hexagonal Zr5CuBi3 (P63/mcm) by PBEsol -> magnetic moment per formula unit 0.00 μB
monoclinic K2ZrTe3 (C2/m) by r2SCAN+rVV10 -> net magnetic moment per formula unit 0.00 μB
monoclinic Cd2Si2SbAs3 (C2) by r2SCAN+rVV10 -> magnetic moment per formula unit 0.00 μB
AgMo6S8 (R-3) by r²SCAN -> magnetic moment per formula unit 0.00 μB
orthorhombic TiFeAl (Cmcm) by r²SCAN -> total magnetic moment 1.33 μB/formula unit
tetragonal ZrPd5Ga2 (I4/mmm) by r²SCAN -> net magnetic moment 0.00 μB/formula unit
monoclinic Rb8Ce2GdTaS12 (C2) by r2SCAN+rVV10 (remark: the magnetic order is undecided) -> total magnetic moment 7.00 μB/formula unit
BaAlSiH (P3m1) by HSE06 -> net magnetic moment 0.00 μB/formula unit
tetragonal Nb2Co (I4/mmm) by LDA -> net magnetic moment 0.25 μB per formula unit
tetragonal Zn2TiMnO6 (P4/mmm) by PBE (remark: another spin order may be lower) -> net magnetic moment 3.07 μB/formula unit
C15 GdPt2 by r2SCAN+D4 -> magnetic moment 7.1 μB per formula unit
FeNiGe2 (Pmc21) by PBE (remark: another spin order may be lower) -> net moment per formula unit 1.04 μB
HoFeO3 perovskite by r2SCAN+D4 (remark: in its own antiferromagnetic order; 4f moments left out) -> total magnetic moment per formula unit 0.00 μB
Ti4Ga2AlGe5 (I-4m2) by PBEsol -> magnetic moment per formula unit 0.00 μB
ZnIn2O2F4 (P42/mnm) by r2SCAN+rVV10 -> magnetic moment per formula unit 0.00 μB
trigonal AcN2 (P3121) by r²SCAN -> magnetic moment per formula unit 0.00 μB
rhombohedral Ca3GeN3 (R-3) by r²SCAN -> magnetic moment per formula unit 0.00 μB
monoclinic Ag2HgCl4 (P21/m) by r²SCAN -> total magnetic moment 0.00 μB/formula unit
monoclinic H2CoO2 (C2/m) by optB86b-vdW+U -> total spin moment 0.00 μB/formula unit
rhombohedral Fe8N7 (R-3m) by r²SCAN -> total magnetic moment per formula unit 0.00 μB
hexagonal Au2Ga3 (P63/mmc) by r²SCAN -> net magnetic moment per formula unit 0.00 μB
orthorhombic Li4CoF6 (Cmcm) by r2SCAN+U -> magnetic moment per formula unit 3.00 μB
triclinic Ni3Fe4(PO4)6 (P-1) by r2SCAN+U -> net magnetic moment 0.00 μB/formula unit
tetragonal CsGdTe4 (P4/nbm) by r2SCAN+rVV10 -> total magnetic moment 0.00 μB per formula unit
BaPb2F6 (Pnma) by r2SCAN+U -> total spin moment 0.00 μB per formula unit
orthorhombic Sc2CoSi (Amm2) by r²SCAN -> net moment 0.00 μB/formula unit
cubic FePd6Pt (Fm-3m) by r²SCAN -> magnetic moment 5.95 μB/formula unit
Y2FePt3Si4 (P-4m2) by r²SCAN -> total spin moment 0.00 μB per formula unit
Sr2AgPI2 (P63/mmc) by r²SCAN -> total spin moment 0.00 μB/formula unit
cubic HfNbFe4 (F-43m) by LAK -> magnetic moment 7.79 μB/formula unit
rhombohedral CdZnS2 (R3m) by HSE06+D3 -> magnetic moment per formula unit 0.00 μB
orthorhombic Al3O3N (Imm2) by r2SCAN+D4 -> total magnetic moment 0.00 μB/formula unit